First-principles data

1. Pt2AlSi in P21/m: r2SCAN meta-GGA abs. cross section per particle volume (small sphere in water, 400–700 nm) 15 μm²/μm³, abs. cross section per particle volume (small sphere in water, 700–1350 nm) 9.7 μm²/μm³
2. TiCuAl₂ in P4/mmm: r2SCAN meta-GGA abs. cross section per particle volume (small sphere in water, 400–700 nm) 15 μm²/μm³, abs. cross section per particle volume (small sphere in water, 700–1350 nm) 7.0 μm²/μm³
3. Pt₁₅AlSn₄ in P4/mmm: r2SCAN meta-GGA abs. cross section per particle volume (small sphere in water, 400–700 nm) 9.6 μm²/μm³, abs. cross section per particle volume (small sphere in water, 700–1350 nm) 2.1 μm²/μm³
4. Ir₂ZrIn in Pmmm: r2SCAN meta-GGA abs. cross section per particle volume (small sphere in water, 400–700 nm) 11 μm²/μm³, abs. cross section per particle volume (small sphere in water, 700–1350 nm) 5.5 μm²/μm³
5. Ni₁₂SnSb₃ in P4/mmm: r2SCAN meta-GGA abs. cross section per particle volume (small sphere in water, 400–700 nm) 21 μm²/μm³, abs. cross section per particle volume (small sphere in water, 700–1350 nm) 3.1 μm²/μm³
6. LaNi₂ in P6/mmm: r2SCAN meta-GGA abs. cross section per particle volume (small sphere in water, 400–700 nm) 13 μm²/μm³, abs. cross section per particle volume (small sphere in water, 700–1350 nm) 4.0 μm²/μm³
7. Sc₅Au₄Sn in P4/mmm: r2SCAN meta-GGA abs. cross section per particle volume (small sphere in water, 400–700 nm) 23 μm²/μm³, abs. cross section per particle volume (small sphere in water, 700–1350 nm) 7.6 μm²/μm³
8. Ni₈RhTe₈ in Fm3̄m: r2SCAN meta-GGA abs. cross section per particle volume (small sphere in water, 400–700 nm) 24 μm²/μm³, abs. cross section per particle volume (small sphere in water, 700–1350 nm) 7.1 μm²/μm³
9. Ba₂SiAsP in Pmmn: r2SCAN+rVV10 abs. cross section per particle volume (small sphere in water, 400–700 nm) 17 μm²/μm³, abs. cross section per particle volume (small sphere in water, 700–1350 nm) 4.8 μm²/μm³
10. La₃Cu₄Zn₄ in Immm: r2SCAN meta-GGA abs. cross section per particle volume (small sphere in water, 400–700 nm) 21 μm²/μm³, abs. cross section per particle volume (small sphere in water, 700–1350 nm) 4.2 μm²/μm³
11. Sc₅Ni₆Al in Immm: r2SCAN meta-GGA abs. cross section per particle volume (small sphere in water, 400–700 nm) 19 μm²/μm³, abs. cross section per particle volume (small sphere in water, 700–1350 nm) 9.1 μm²/μm³
12. YRh5SnP2 in P4/mmm: r2SCAN meta-GGA abs. cross section per particle volume (small sphere in water, 400–700 nm) 15 μm²/μm³, abs. cross section per particle volume (small sphere in water, 700–1350 nm) 2.2 μm²/μm³
13. Ag₄Zn₇Ga in P3̄m1: r2SCAN meta-GGA abs. cross section per particle volume (small sphere in water, 400–700 nm) 7.9 μm²/μm³, abs. cross section per particle volume (small sphere in water, 700–1350 nm) 1.6 μm²/μm³
14. Y₃Rh₂AgIn₃ in P6̄2m: r2SCAN meta-GGA abs. cross section per particle volume (small sphere in water, 400–700 nm) 17 μm²/μm³, abs. cross section per particle volume (small sphere in water, 700–1350 nm) 5.9 μm²/μm³
15. Y₃As₂S in P3̄m1: r2SCAN meta-GGA abs. cross section per particle volume (small sphere in water, 400–700 nm) 8.7 μm²/μm³, abs. cross section per particle volume (small sphere in water, 700–1350 nm) 19 μm²/μm³
16. YNi₂Ga₃ in Cmcm: r2SCAN meta-GGA abs. cross section per particle volume (small sphere in water, 400–700 nm) 15 μm²/μm³, abs. cross section per particle volume (small sphere in water, 700–1350 nm) 5.6 μm²/μm³